In the lab, CaCO3 (R-3c) shows a formation enthalpy of -288.4 kcal/mol (298 K). When calcite (CaCO3) is calculated with PBEsol, the enthalpy of formation is -2.35 eV atom⁻¹. When V4HfMg12O18 (P2/m) is calculated with r2SCAN+U, the cell volume per atom is 9.8 Å3/atom. We ran r2SCAN on AlTi3C4 (Pm-3m) and found that its reflectance dip wavelength is 510 nm and its R_min at the reflectivity dip is 44 %. We ran r2SCAN on AgPtMg2 (Pmmm) and found that its computed band-gap energy is 0.00 eV. We ran r2SCAN on LuRuSi3 (I4mm) and found that its cell volume per atom is 16.5 Å3/atom. We ran r2SCAN on SnPtSm (Pnma) and found that its plasma energy is 3.55 eV, its root-mean-square Fermi velocity is 4.71 ×10⁵ m/s, its ρ0 × λ is 19.8 ×10⁻¹⁶ Ω m², its ħω_p,min is 2.89 eV, its plasma frequency along the direction where it is highest is 4.49 eV and its ρ × λ (best axis) is 11.9 ×10⁻¹⁶ Ω m². When Th3LaN4 (Cmmm) is calculated with r2SCAN, the reflectance dip wavelength is 500 nm and the R_min at the reflectivity dip is 7 %. We ran r2SCAN+rVV10 and r2SCAN on BiAs2S4 (P1) (remark: signs depend on the cell's orientation) and found that its piezoelectric modulus e11 is -0.46 C m⁻², its piezoelectric modulus e12 is -0.15 C m⁻², its piezoelectric modulus e13 is 0.10 C m⁻², its piezoelectric modulus e14 is -0.06 C m⁻², its piezoelectric modulus e15 is -0.52 C m⁻² and its piezoelectric modulus e16 is -0.29 C m⁻². We ran r2SCAN+SOC on In4Te3 (Pnnm) (remark: The undoped crystal's own electrons and holes change the coefficient by 10 μV/K or more up to 10¹⁸ per cm³ at 600 K and up to 10¹⁹ at 900 K, and the second set's often at heavier doping and lower temperature too. Those values, of which some even have their sign reversed, hang on the gap, and on giving electrons and holes the same relaxation time. r2SCAN usually makes a gap too narrow. HSE06 gives these bands a gap of 0.44 eV) and found that its undoped electrical conductivity over relaxation time along the a axis at 300 K is 0.0020 ×10¹⁸ per Ω m s, its undoped electrical conductivity over relaxation time along the a axis at 600 K is 0.12 ×10¹⁸ per Ω m s, its undoped electrical conductivity over relaxation time along the a axis at 900 K is 0.71 ×10¹⁸ per Ω m s, its conductivity-to-relaxation-time ratio (undoped, b direction, 300 K) is 0.0040 ×10¹⁸ per Ω m s, its conductivity-to-relaxation-time ratio (undoped, b direction, 600 K) is 0.20 ×10¹⁸ per Ω m s and its conductivity-to-relaxation-time ratio (undoped, b direction, 900 K) is 0.96 ×10¹⁸ per Ω m s. When Imm2 Cu2GeTe3(121) on Pnma LaGaO3(110) is calculated with r2SCAN+rVV10 (remark: this method failed a lab check: work of separation), the W_sep is 0.77 J m-2. We ran r2SCAN on a neutral vacancy on the zirconium sublattice (V_Zr) in MnZrSi2 (Pbam) (site 4g at 0.17 0.18 0, Zr-rich) and found that its E_f (unrelaxed) is 4.00 eV and its change in net magnetic moment is 0.0 Bohr magnetons. We ran r2SCAN+rVV10 on the 119Sn Mössbauer spectrum of SnTi4Te8 (R-3m) and found that its Sn isomer shift δ (vs. CaSnO3 or SnO2) is 3.47 mm/s, its QS(Sn) is 0.17 mm/s, its electric field gradient Vzz at Sn is -2.06 ×10²¹ V/m² and its asymmetry parameter η of the Sn EFG tensor is 0.00. When Hg2Cu4SiGeS8 (Pm) (+1% uniaxial strain along [100]) is calculated with r2SCAN, the minimum optical phonon frequency ω_min at the Γ point (imaginary modes negative) is 33.58 cm⁻¹. We ran HSE06 on K4Ti2(PO4)F9 (P21/c) and found that its computed band-gap energy is 4.99 eV. We ran DEVSIM, from AMSET on HSE06's bands on HgYCsSe3 (Cmcm) and found that its on-state current of the n-type transistor is 431 μA/μm. When electrons in BaMgS2O8 (R-3) is calculated with r2SCAN+SOC, the S at carrier concentration 1e+18 cm⁻³ and T = 300 K is -404 μV K⁻¹, the S at carrier concentration 1e+19 cm⁻³ and T = 300 K is -213 μV K⁻¹, the S at carrier concentration 1e+20 cm⁻³ and T = 300 K is -68 μV K⁻¹ and the S at carrier concentration 1e+21 cm⁻³ and T = 300 K is -50 μV K⁻¹. We ran r2SCAN+U on SnCrLaCaO6 (Pc) and found that its average atomic basin volume of calcium from Bader analysis is 11.7 Å³, its average atomic basin volume of lanthanum from Bader analysis is 17.3 Å³, its average atomic basin volume of chromium from Bader analysis is 7.7 Å³, its average atomic basin volume of tin from Bader analysis is 9.5 Å³ and its average atomic basin volume of oxygen from Bader analysis is 12.7 Å³. When Zn3CdMgS5 (R3m) (+1% biaxial strain in the (0001) plane) is calculated with r2SCAN (remark: without LO-TO splitting), the highest optical phonon frequency at Γ is 392 cm⁻¹. We ran r2SCAN on the (100) surface of TlInSe (C2/m) (5.4 Å film) and found that its avg. NN distance rNN is 3.016 Å, its z_max − z_min of the slab's atomic positions is 3.559 Å and its shortest interatomic distance is 2.986 Å. We ran r2SCAN on RhCoV2 (P4/mmm) and found that its imaginary part of the dielectric constant due to interband transitions at 3 eV is 23 and its imaginary part of the dielectric constant due to interband transitions at 5 eV is 9.0. We ran r2SCAN+rVV10 on K2LiPSe4 (Fddd) and found that its shortest P–Se bond length is 2.21 Å, its shortest Li–Se bond length is 2.50 Å and its shortest K–Se bond length is 3.37 Å. We ran r2SCAN on SrSbO3 (R-3) and found that its enthalpy of formation is -2.19 eV atom⁻¹. When KGeO6I (P312) (+2.4% uniaxial strain along [1-100]) is calculated with r2SCAN, the lattice parameter a is 5.106 Å, the cell parameter along the c axis is 6.018 Å, the mass density is 4.162 g/cm³, the avg. NN distance rNN is 1.988 Å, the minimum first-shell distance around Ge is 1.896 Å and the longest Ge–X distance (X = first-shell neighbor) is 1.923 Å. We ran r2SCAN on In5Co2Zr2Sc2 (P2/m) and found that its enthalpy of formation is -0.43 eV atom⁻¹.